crystal	space group	system	method	result
rhombohedral zinc indium sulfide	No. 160	-	LDA	lowest Γ-point phonon frequency excluding acoustic modes (imaginary reported as negative) 32.77 1/cm
ordered In0.25Al0.75P0.75Sb0.25	No. 25	+1.5% biaxial strain in the (001) plane	HSE06	lowest Γ-point phonon frequency excluding acoustic modes (imaginary reported as negative) 68.44 1/cm
ordered AlP0.2As0.2Sb0.6	No. 44	-	r2SCAN	lowest Γ-point phonon frequency excluding acoustic modes (imaginary reported as negative) 58.06 1/cm
In3Al2AsSb4	R3m	-	SevenNet-l3i5 (machine-learned potential)	lowest Γ-point phonon frequency excluding acoustic modes (imaginary reported as negative) 23.20 1/cm
L12 Au3Cu	-	+1% biaxial strain in the (110) plane	HSE06	lowest Γ-point phonon frequency excluding acoustic modes (imaginary reported as negative) 80.30 1/cm
Co-Ag-Ru compound Co2Ag2Ru	No. 107	-	PET-OMat-S (machine-learned potential)	lowest Γ-point phonon frequency excluding acoustic modes (imaginary reported as negative) 73.91 1/cm
CuAu-ordered CuInS2	P-4m2	-1% biaxial strain in the (001) plane	HSE06	lowest Γ-point phonon frequency excluding acoustic modes (imaginary reported as negative) 68.19 1/cm
Pd3TeS2Se3	P3m1	-	rVV10	lowest Γ-point phonon frequency excluding acoustic modes (imaginary reported as negative) 32.02 1/cm
CdGa2PbAs4 (cadmium gallium lead arsenide)	No. 121	-	LDA	lowest Γ-point phonon frequency excluding acoustic modes (imaginary reported as negative) 54.22 1/cm
Ag2GaBSSe3	No. 1	+2% biaxial strain in the (001) plane	r2SCAN+D3(BJ)-ATM	lowest Γ-point phonon frequency excluding acoustic modes (imaginary reported as negative) 34.02 1/cm; orientationally averaged electronic relative permittivity ε_r,∞ 7.627; isotropically averaged refractive index n(λ → ∞) 2.762
RhCuAl4	P4/mcc	-	PET-MAD-S 1.6 (machine-learned potential)	lowest Γ-point phonon frequency excluding acoustic modes (imaginary reported as negative) -70.52 1/cm
Ta-Nb-Cu-Al compound TaNbCu3Al3	No. 99	-3% biaxial strain in the (001) plane	PET-OMAD-S (machine-learned potential)	lowest Γ-point phonon frequency excluding acoustic modes (imaginary reported as negative) 91.37 1/cm
CoIr3Sb4Te4	R3	+1.2% biaxial strain in the (0001) plane	HSE06	lowest Γ-point phonon frequency excluding acoustic modes (imaginary reported as negative) 92.91 1/cm
SrB2Se4	No. 66	-	r2SCAN	lowest Γ-point phonon frequency excluding acoustic modes (imaginary reported as negative) 48.28 1/cm; average κ_L at room temperature 4.676 W/mK; isotopically pure lattice thermal conductivity κ_pure at room temperature, averaged over x, y and z 4.948 W/mK
Rh2GaGe	Fm-3m	-	PET-OMat-S (machine-learned potential)	lowest Γ-point phonon frequency excluding acoustic modes (imaginary reported as negative) 131.8 1/cm
Na2LaO6I	No. 148	-	r2SCAN	lowest Γ-point phonon frequency excluding acoustic modes (imaginary reported as negative) 112.6 1/cm; orientationally averaged electronic relative permittivity ε_r,∞ 3.392; isotropically averaged refractive index n(λ → ∞) 1.842; birefringence Δn (n_e − n_o) -0.006